crystal  symmetry  functional  computed smallest vertical gap minus fundamental gap at the optimally tuned hybrid level [eV]
ZnLa2O4  Pnma  an optimally tuned hybrid (PBE-based, with a spin-orbit correction)  0.03